We ran r2SCAN+rVV10 on Pnnm CaBr2(010) on P213 FeSi(100) and found that its work of separation is 0.762 J/m², its shortest distance across is 2.43 Å and its interface dipole is -0.0742 eV.
We ran r2SCAN shifted to the HSE06 gap on potassium orthonitrate (K3NO4) (space group #62) and found that its refractive index at long wavelengths is 1.58, its electronic permittivity is 2.49, its refractive index at 589 nm is 1.59, its birefringence at long wavelengths is 0.003, its birefringence at 589 nm is 0.004 and its Abbe number is 64.
When amorphous Ta2O5–Ga2O3–HfO2 (49.1 mol% Ta2O5, 26.3 mol% Ga2O3, 24.6 mol% HfO2) is calculated with r2SCAN+rVV10 (remark: a learned potential made the glass), the Cahill-Pohl minimum thermal conductivity at 300 K is 0.79 W/(m K), the Cahill-Pohl minimum thermal conductivity at high temperature is 0.85 W/(m K), the longitudinal speed of sound is 4.11 km/s and the transverse speed of sound is 2.30 km/s.
We ran r2SCAN meta-GGA on K4IrO4 (space group C2/m) and found that its elastic constant (C11) is 55.8 GPa, its elastic constant (C12) is 20.3 GPa, its elastic constant (C13) is 24.2 GPa, its elastic constant (C22) is 95.7 GPa, its elastic constant (C23) is 16.1 GPa and its elastic constant (C33) is 65.5 GPa.
We ran r2SCAN meta-GGA on the lutetium cobalt boride LuCo2B2 (space group #139) and found that its density is 9.47 g/cm³, its energy above competing phases is -25 meV/atom, its cohesive energy is 5.77 eV/atom and its states at Fermi level is 0.31 per eV per atom.
When cubic barium metastannate (space group #221) is calculated with rVV10, the energy of formation is -2.38 eV/atom.
When the Ca-Ni-Cu compound Ca2NiCu (space group #11) is calculated with r2SCAN meta-GGA (remark: metallic, and in good metals electrons carry most of the heat), the bulk over shear modulus is 1.87, the longitudinal sound speed is 4.45 km/s, the transverse sound speed is 2.48 km/s, the mean sound speed is 2.77 km/s, the Debye temperature is 292 K and the minimum lattice thermal conductivity is 0.66 W/(m K).
We ran r2SCAN meta-GGA on the Li-Pd-Sn compound Li5Pd6Sn (space group #65) and found that its unscreened plasma energy of free electrons is 5.11 eV, its least unscreened plasma energy over polarisations is 4.68 eV, its plasmonic quality −ε1/ε2 at 633 nm is 0.65, its sunlight absorbed by an opaque piece is 31 %, its daylight through a 10 nm film is 31 % and its width of hyperbolic range is 0.00 eV.
When a Sr-on-Bi antisite (Sr_Bi) in SrBi6O4(PO4)4 (space group #2) (site 2i at 0.44 0.79 0.08) is calculated with r2SCAN with HSE06 band edges (remark: further charges may be stable), the emission width at 300 K (electron capture at charge 0) is 0.67 eV.
We ran r2SCAN, with faces that a learned potential relaxed and DFT didn't on alpha-quartz silicon(IV) oxide (face: (0 0 1)) and found that its formation energy of a 5 nm particle, from slabs that a learned potential relaxed and DFT didn't is -2.864 eV per atom.
When the Sr-Ca-Mg-Sn compound SrCaMg2Sn2 (space group #156) is calculated with HSE06 + SOC, the undoped conductivity over relaxation time (300 K) is 33 ×10¹⁸ per Ω m s, the undoped conductivity over relaxation time (600 K) is 35 ×10¹⁸ per Ω m s and the undoped conductivity over relaxation time (900 K) is 39 ×10¹⁸ per Ω m s.
When the Cmcm ScSi(010)/F-43m AlAs(110) interface is calculated with r2SCAN+rVV10, the shortest distance across is 2.55 Å and the interface dipole is -1.89 eV.
When a disordered solid solution of Cu2ZnSiSe3S (space group #31) is calculated with HSE06 hybrid DFT, the calculated band gap is 1.90 eV.
When the rubidium sodium lithium sulfide Rb2NaLiS2 (space group #72) is calculated with r2SCAN+rVV10, the electrons per atom (filled shells, Rb 4p) is 6.0, the band centre from the valence band top (filled shells, Rb 4p) is -10.68 eV, the electrons per atom (filled shells, S 3p) is 5.4 and the band centre from the valence band top (filled shells, S 3p) is -0.76 eV.
We ran r2SCAN+U on the barium nickel fluoride Ba2NiF6 (space group #139) and found that its shear modulus is 34.3 GPa, its Young's modulus is 88.3 GPa, its Poisson ratio is 0.29, its density is 5.54 g/cm³, its hydrostatic bulk modulus is 68.1 GPa and its universal anisotropy index is 0.36.
When La2ZrSn2 (space group Immm) is calculated with GGA-PBEsol, the energy of formation is -0.61 eV/atom.
We ran r2SCAN meta-GGA on the hafnium zirconium titanium germanide HfZr3Ti4Ge4 (space group #38) (-2.4% biaxial strain in the (010) plane) and found that its density of states within about 0.4 eV of the Fermi level is 0.880 states/eV per atom, its energy relative to the unstrained cell is 19.25 meV/atom and its mean in-plane stress, positive in tension is -7.696 GPa.
When Na3FeSiO4(BO3) (space group #11) is calculated with r2SCAN+U, the electron density of states mass is 18 m_e, the effective density of conduction states at 300 K is 2e+21 per cm³, the distance to the next conduction band of its spin is 0.00 eV, the hole mass is 1.9 m_e, the hole density of states mass is 7.5 m_e and the effective density of valence states at 300 K is 5.1e+20 per cm³.
When a film of I-4 BPO4(100) on Fm-3m PbSe(100) is calculated with r2SCAN+rVV10 with HSE06 band edges, the valence offset (film less substrate) is -7.32 eV.
When the sodium ruthenium oxide NaRuO3 (space group #167) is calculated with optB86b-vdW (remark: not the ground state), the net moment is 0.12 μB/atom.
We ran r2SCAN meta-GGA on ScHf3P4 (space group P2/c) and found that its nearest neighbours (Hf–P) is 2.61 Å and its nearest neighbours (Sc–P) is 2.62 Å.
When the (001) surface of potassium tungsten sulfide K2WS4 (space group #62) (against: water) is calculated with r2SCAN+rVV10, the surface semilocal ionisation energy is 5.18 eV and the surface semilocal electron affinity is 3.21 eV.
We ran r2SCAN meta-GGA on the calcium cobalt silicide CaCoSi3 (space group #65) and found that its electrons per atom (filled shells, Co 3d) is 8.1, its band centre from the Fermi level (filled shells, Co 3d) is -1.91 eV, its electrons per atom (filled shells, Si 3p) is 3.0 and its band centre from the Fermi level (filled shells, Si 3p) is -3.38 eV.
When AgIn5Te4Se4 (space group P-42m) is calculated with r2SCAN meta-GGA (remark: By 300 K the gap moves by over half of itself, which is too much for a theory of second order), the Frohlich coupling (hole) is 1.1 and the Frohlich coupling (electron) is 0.31.
When Hf4AlC2Se (space group #187) is calculated with GGA-PBEsol, the density of states within about 0.2 eV of the Fermi level is 0.195 states/eV per atom.
When the silver zinc chromium sulfide AgZnCr4S8 (space group #216) is calculated with r2SCAN meta-GGA, the net moment is 0.79 μB/atom.
When the strontium yttrium selenide SrY2Se3 (space group #71) is calculated with r2SCAN+rVV10, the plasma frequency is 4.75 eV, the rms Fermi velocity is 7.75 ×10⁵ m/s, the resistivity times mean free path is 17.2 ×10⁻¹⁶ Ω m², the lowest plasma frequency is 4.22 eV, the highest plasma frequency is 5.06 eV and the resistivity times mean free path along best axis is 14.9 ×10⁻¹⁶ Ω m².
We ran r2SCAN meta-GGA on BaMnGe2S6 (space group #15) and found that its mean electron mass is 0.98 m_e.
We ran PET-OMat-S (machine-learned potential) on Mn2FeNi (space group Pmm2) (at 4 GPa) and found that its lowest optical phonon at the zone centre (negative if imaginary) is 136.0 cm⁻¹.
We ran OFR2 on Co2NiGa3 (space group P4/mmm) (-1% biaxial strain in the (001) plane) and found that its density of states within about 0.2 eV of the Fermi level is 0.431 states/eV per atom, its energy relative to the unstrained cell is 0.182 meV/atom and its mean in-plane stress, positive in tension is -0.567 GPa.
When the strontium calcium oxide Sr4CaO5 (space group #87) is calculated with r2SCAN meta-GGA, the field gradient Vzz (Sr) is 2.65 ×10²¹ V/m², the field gradient's asymmetry (Sr) is 0.47, the quadrupole coupling size (Sr) is 19.5 MHz, the highest NQR line (Sr) is 3.19 MHz, the field gradient Vzz (Ca) is 1.78 ×10²¹ V/m² and the field gradient's asymmetry (Ca) is 0.00.
When Al3CrVSiO12 (space group P-1) is calculated with r2SCAN meta-GGA, the bulk modulus is 114 GPa.